Compound; Space group; Case; Method; Remark; Result
Na2Mg(SO3)2·2H2O; P-1; hole-type charge carriers; r2SCAN + spin-orbit coupling; The holes are so heavy that they may hop rather than move in bands, which the calculation assumes; "Seebeck coefficient at 600 K (doping 1e+18 per cm³) 821 μV/K; Seebeck coefficient at 600 K (doping 1e+19 per cm³) 623 μV/K; Seebeck coefficient at 600 K (doping 1e+20 per cm³) 424 μV/K; Seebeck coefficient at 600 K (doping 1e+21 per cm³) 222 μV/K"
NiMo3Se8; R-3; -; PBEsol+SOC; doubtful; net magnetic moment 0.32 μB/atom
MgSe; R3m; -; r2SCAN+rVV10 and r2SCAN; signs depend on the cell's orientation; "piezoelectric stress coefficient (e15) -0.15 C/m²; piezoelectric stress coefficient (e22) 0.07 C/m²; piezoelectric stress coefficient (e31) -0.18 C/m²; piezoelectric stress coefficient (e33) 0.40 C/m²"
Ba2Ga4AlGe3; P-4m2; -; DFT-r2SCAN; -; "states at the Fermi level per eV per atom of its element (Ba 5d) 0.31; states at the Fermi level per eV per atom of its element (Ga 4s) 0.089; states at the Fermi level per eV per atom of its element (Ga 4p) 0.22; states at the Fermi level per eV per atom of its element (Al 3p) 0.28; states at the Fermi level per eV per atom of its element (Ge 4s) 0.064; states at the Fermi level per eV per atom of its element (Ge 4p) 0.20"
Nb2VMn5B2; P4/mbm; -; DFT-r2SCAN; -; volume 11.8 Å³/atom
K2MnSnI6; R-3; -; r2SCAN+U+rVV10 shifted to the HSE06 gap; -; "refractive index at 589 nm (across c) 2.42; refractive index at 589 nm (along c) 2.38"
La4SiAs2; I-42d; -; r2SCAN+rVV10; -; "colour CIELAB (L*) 64; colour CIELAB (a*) 3; colour CIELAB (b*) -8; colour CIELAB (C*) 8"
YMoN2; Pnma; -; DFT-r2SCAN; -; volume 12.0 Å³/atom
KTiCl3; P1; -; r2SCAN+U+rVV10; -; "bulk over shear modulus 1.94; longitudinal sound speed 3.37 km/s; transverse sound speed 1.86 km/s; mean sound speed 2.07 km/s; Debye temperature 209 K; minimum lattice thermal conductivity 0.45 W/(m K)"
Cu2InAlSe4; I-4; Si_Al center, in the growth that favours it most; r2SCAN with HSE06 band edges; -; formation energy with Fermi level in mid gap 0.43 eV
PbSi2CGe2; P3m1; -; mBEEF; -; volume 20.2 Å³/atom
Bi4SnS7; P-3m1; -; r2SCAN+rVV10 shifted to the HSE06 gap; -; "refractive index at 589 nm (across c) 4.75; refractive index at 589 nm (along c) 3.94"